DFT results

La4Pt3Ni (Pmm2), Pd substituting for Ni, 1 in 4 / DFT (PBEsol) / density of states within about 0.4 eV of the Fermi energy: 0.732 states/eV per atom
Al4CuNi3 (Im-3m), point defect Al_Cu (q = 0), 32 atoms/cell / SG4 / density of states within about 0.4 eV of the Fermi energy: 0.311 states/eV per atom
SnAl4Y (F-43m), point defect Y_Sn (q = 0), 48 atoms/cell / MVS / density of states within about 0.4 eV of the Fermi energy: 0.472 states/eV per atom
Ru4SrBaP4 (Cmmm) / MS-B86bl / density of states within about 0.4 eV of the Fermi energy: 0.350 states/eV per atom